DFT results

BaSb2O6 (11-20) grown on MgB9N (0001)
functional: r2SCAN+rVV10 with HSE06 band edges
VBM of BaSb2O6 relative to MgB9N: -3.68 eV
CBM of BaSb2O6 relative to MgB9N: -1.17 eV

film of crystalline Hf3V on a-Al2O3, interfacial oxygen 4.5 nm⁻²
functional: DFT-r2SCAN
remark: a learned potential made the glass
work function of the metal surface exposed by separating the interface: 3.766 eV
unrelaxed W_ad: 3.376 J/m2

Mn2GaSi (space group P4/mmm)
functional: DFT-r2SCAN
remark: doubtful
lowest zone-centre optic mode frequency (negative when imaginary): 134.6 1/cm

Mg3O2(OH)2 (space group P-3m1)
functional: r2SCAN+rVV10
formation enthalpy: -2.39 eV atom⁻¹